{"formula": "TiTeSe", "sg": "P21/m", "xc": "r2SCAN meta-GGA", "unit cell volume (6 atoms) [Å³]": 160.0}
{"formula": "Cs2W3O9(TeO3)", "sg": "P63", "xc": "AM05", "unit cell volume (Z = 2) [Å³]": 592.9, "volume per atom [Å³]": 16.47}
{"formula": "Zr2CoGe4 (zirconium cobalt germanide)", "sg": "Cmcm, orthorhombic", "xc": "GGA-PBE", "unit cell volume (Z = 4) [Å³]": 481.9}
{"formula": "intermetallic HoMg3Au4", "sg": "Im-3m, cubic", "xc": "vdW-DF3-opt2", "unit cell volume [Å³]": 305.0, "number of formula units Z": 2}
{"formula": "Na2LiHoCl6 (sodium lithium holmium chloride)", "sg": "R3, rhombohedral", "xc": "r2SCAN+rVV10", "unit cell volume (hexagonal axes) [Å³]": 711.9, "number of formula units Z": 3}
{"formula": "Y2GaAlP4", "sg": "Cm", "xc": "PET-OMat-S (machine-learned potential)", "unit cell volume [Å³]": 413.1, "number of atoms in the cell": 16}
{"formula": "In3GaPSb3", "sg": "Cm, monoclinic", "xc": "GGA-PBEsol", "unit cell volume [Å³]": 487.8, "number of formula units Z": 2}
{"formula": "intermetallic HfZrMoRh", "sg": "P4mm, tetragonal", "xc": "GGA-PBEsol", "unit cell volume (Z = 1) [Å³]": 69.61}
{"formula": "K4Na4SOSe2", "sg": "I4mm, tetragonal", "xc": "TM", "remark": "doubtful: the cell isn't fully relaxed", "unit cell volume [Å³]": 594.7, "number of formula units Z": 2}
{"formula": "Pb2Si3Ge5", "sg": "R3m, rhombohedral", "xc": "PET-MAD-S 1.6 (machine-learned potential)", "unit cell volume (hexagonal axes) [Å³]": 761.1, "number of formula units Z": 3}
{"formula": "AcSn2Br7 (actinium tin bromide)", "sg": "P21/m, monoclinic", "xc": "r2SCAN+rVV10", "unit cell volume [Å³]": 631.0, "number of formula units Z": 2}
{"formula": "Sr4Fe6O13 (strontium iron oxide)", "sg": "Iba2, orthorhombic", "xc": "r2SCAN+U", "unit cell volume [Å³]": 1166, "number of formula units Z": 4}
{"formula": "Sc3Si (scandium silicide)", "sg": "Pm-3m, cubic", "xc": "GGA-PBEsol", "unit cell volume [Å³]": 76.92, "number of atoms in the cell": 4, "volume per atom [Å³]": 19.23}
{"formula": "Ta5Si3N", "sg": "P63/mcm, hexagonal", "xc": "r2SCAN meta-GGA", "unit cell volume [Å³]": 257.6, "number of atoms in the cell": 18}
{"formula": "NaMnAsO4", "sg": "Imma, orthorhombic", "xc": "r2SCAN+U", "unit cell volume [Å³]": 318.6, "number of formula units Z": 4, "volume per atom [Å³]": 11.38}
{"formula": "CaLa2GeCl4", "sg": "R-3m, rhombohedral", "xc": "r2SCAN+rVV10", "unit cell volume (hexagonal axes, 24 atoms) [Å³]": 701.5}